{"formula": "monoclinic Fe2RhPt6", "sg": "No. 12", "xc": "r2SCAN meta-GGA", "sizes of spin moments (with spin-orbit coupling, Fe) [μB]": 3.45, "sizes of spin moments (with spin-orbit coupling, Rh) [μB]": 0.91, "sizes of spin moments (with spin-orbit coupling, Pt) [μB]": 0.34, "net spin moment (with spin-orbit coupling) [μB per formula unit]": 9.51}
{"formula": "HgCu2SbSe2S2", "sg": "Fmm2", "case": "1 + 1 superlattice", "xc": "r2SCAN meta-GGA", "volume [Å³ per atom]": 23.7}
{"formula": "monoclinic Pd3InSn2", "sg": "No. 11", "xc": "r2SCAN meta-GGA", "reflectance (450 nm) [%]": 59, "reflectance (550 nm) [%]": 55, "reflectance (633 nm) [%]": 58, "reflectance (650 nm) [%]": 59}
{"formula": "tetragonal ordered Sn0.875Si0.125", "sg": "No. 121", "xc": "GFN1-xTB (tight binding)", "remark": "doubtful", "lowest optical phonon at the zone centre (negative if imaginary) [cm⁻¹]": -68.22}
{"formula": "chalcopyrite CdSiSb2", "case": "hydrogen at an interstitial site, in the growth regime where the defect forms most readily", "xc": "r²SCAN+rVV10 with HSE06 band edges", "formation energy with Fermi level in mid gap [eV]": 1.42}
{"formula": "tetragonal Sr3Mn2O6", "sg": "No. 139", "xc": "r²SCAN+U and HSE06", "highest polar longitudinal frequency [cm-1]": 731}
{"formula": "orthorhombic Y4CN", "sg": "No. 74", "xc": "r2SCAN meta-GGA", "calculated band gap [eV]": 0.00}
{"formula": "tetragonal Ag2BiGeTe4", "sg": "No. 121", "xc": "r²SCAN+rVV10", "unscreened plasma energy of free electrons [eV]": 2.51, "least unscreened plasma energy over polarisations [eV]": 0.76, "lowest plasmon [eV]": 13.51, "interband onset [eV]": 0.58, "sunlight absorbed by an opaque piece [%]": 65, "daylight through a 10 nm film [%]": 47}
{"formula": "orthorhombic Zr2TiN3", "sg": "No. 71", "xc": "r2SCAN meta-GGA", "field gradient Vzz (Zr) [×10²¹ V/m²]": -1.27, "field gradient's asymmetry (Zr)": 0.38, "quadrupole coupling size (Zr) [MHz]": 5.42, "highest NQR line (Zr) [MHz]": 1.58, "field gradient Vzz (Ti) [×10²¹ V/m²]": 1.17, "field gradient's asymmetry (Ti)": 0.30}
{"formula": "IrCo3Ag3Cu", "sg": "P-4m2", "case": "Zn substituting for Ir, 1 in 4", "xc": "SevenNet-0 (machine-learned potential)", "substitution energy [eV]": -1.63}
{"formula": "rhombohedral Hf8Zr3", "sg": "No. 166", "xc": "r2SCAN meta-GGA", "electrons outside the atoms per formula unit": 0.03}
{"formula": "orthorhombic ordered Ge0.5Si0.5C(100) slab", "sg": "No. 40", "case": "10.6 Å thick layer", "xc": "rMS-RPBEl", "work function [eV]": 4.76}